Calculated properties

Compound; Symmetry; Functional; Result
Sr2CuWO6 (strontium copper tungstate); No. 225; PET-OMat-S (machine-learned potential); volume of the unit cell (Z = 4) 513.2 Å³
K5CuBi2; No. 166; r2SCAN; volume of the conventional unit cell (hexagonal axes, Z = 3) 901.7 Å³
Sm2Ti2O5S2; I4/mmm; HSEsol; "conventional cell volume 326.0 Å³; number of atoms in the cell 22"
Zn2SSe; No. 115; Stillinger-Weber (force field); "unit-cell volume 85.90 Å³; number of formula units Z 1"
Co10SiGe; No. 12; HSE06; "unit cell volume 282.6 Å³; number of atoms in the cell 24; volume per atom 11.77 Å³"
cubic tricobalt tetraselenide; -; r2SCAN; "volume of the unit cell 994.6 Å³; number of atoms in the cell 56; volume per atom 17.76 Å³"
Sc2O3 (scandium oxide); No. 148; r2SCAN; "volume of the conventional unit cell (hexagonal axes, Z = 12) 716.4 Å³; volume per atom 11.94 Å³"
Cu4Al3; No. 12; EAM (force field); "volume of the unit cell 179.4 Å³; number of atoms in the cell 14"
Sc2In2GaN5; No. 44; LDA; "unit cell volume 224.7 Å³; number of atoms in the cell 20"
Zn5S3SeTe; No. 44; PBEsol; "cell volume V 428.5 Å³; number of formula units Z 2"
CuAu-ordered CuInS2; P-4m2; r2SCAN; "cell volume 84.85 Å³; number of formula units Z 1"
ScPb2BiO6; No. 14; MACE-MPA-0 (machine-learned potential); unit cell volume (20 atoms) 292.4 Å³
Li2NiPbO4; No. 10; r2SCAN; "unit cell volume 82.86 Å³; number of atoms in the cell 8"
In3S4; No. 227; r2SCAN; unit cell volume (56 atoms) 1350 Å³
LiCaLuMg3N4; Pc; r2SCAN; unit cell volume (20 atoms) 245.8 Å³
TiBiTe2; No. 187; PBEsol; "unit cell volume 112.3 Å³; number of atoms in the cell 4; volume per atom 28.08 Å³"
WTe7O24; No. 148; r2SCAN; unit cell volume (hexagonal axes, Z = 3) 1119 Å³
Ba2TeSe; No. 123; PBEsol; "unit cell volume 154.6 Å³; number of formula units Z 1; volume per atom 38.66 Å³"
Ag (silver); No. 225; rSCAN; "unit cell volume 69.21 Å³; number of atoms in the cell 4"
TiAgZn; No. 129; r2SCAN; "conventional cell volume 96.84 Å³; number of formula units Z 2"
α-lead orthovanadate; No. 5; PBEsol; "unit-cell volume 386.6 Å³; number of atoms in the cell 26; volume per atom 14.87 Å³"
SrMg2PtSn; No. 42; r2SCAN; "volume of the conventional unit cell (20 atoms) 495.0 Å³; volume per atom 24.75 Å³"
CTe2 (carbon ditelluride); No. 205; rVV10; cell volume (12 atoms) 417.6 Å³
PtAg2Cu3; No. 160; PET-OMat-S (machine-learned potential); "unit cell volume (hexagonal axes) 262.2 Å³; number of atoms in the cell 18"
TeMoO6; P4mm; SevenNet-l3i5 (machine-learned potential); "cell volume V 114.3 Å³; number of formula units Z 1"
ScAl3 (scandium trialuminide); No. 166; r2SCAN; unit cell volume (hexagonal axes, Z = 15) 1025 Å³
C15 LaRh2; No. 227; BLYP; "unit cell volume 484.1 Å³; number of formula units Z 8"
ZrZnGaAl; No. 47; r2SCAN; unit cell volume (Z = 1) 66.24 Å³
Ga2PN; No. 115; r2SCAN+D4; "conventional cell volume 121.7 Å³; number of formula units Z 2"
TiNb3Ir4Co4; No. 44; PBEsol; cell volume (Z = 2) 322.4 Å³
Ti3Co2IrRh3Al3; Imm2; HSE06; unit cell volume (24 atoms) 319.8 Å³
Y5MgRh4; P4/mmm; r2SCAN; volume of the unit cell (10 atoms) 215.1 Å³